{"compound": "TaNbN", "space_group": "#129", "method": "PBEsol", "lowest q = 0 optical phonon frequency ν_opt (minus sign if imaginary) [cm⁻¹]": 100.0, "mean coefficient of linear thermal expansion at room temperature [×10⁻⁶ K⁻¹]": 6.518, "mode-averaged Grüneisen parameter at room temperature": 1.964, "heat capacity Cp at room temperature [J/(mol K)]": 64.41, "standard entropy at 298.15 K [J/(mol K)]": 75.54}
{"compound": "a-Sn0.74Zn0.26O1.74", "method": "r²SCAN+rVV10", "remark": "a learned potential made the glass", "vibrational entropy at 300 K [k_B per atom]": 2.45, "vibrational zero-point energy [meV/atom]": 66.5}
{"compound": "NbMoCo6", "space_group": "#123", "method": "PBEsol+DMFT", "electronic specific heat coefficient Cel/T [mJ/(mol K²)]": 58.320}
{"compound": "LaCuZn11", "space_group": "#12", "method": "r²SCAN", "hull distance [meV/atom]": 46, "cohesion energy [eV per atom]": 2.07, "N(EF) [per eV per atom]": 0.24, "bare linear specific-heat coefficient γb [mJ/(mol K²)]": 7.4, "density [g/cm^3]": 7.61}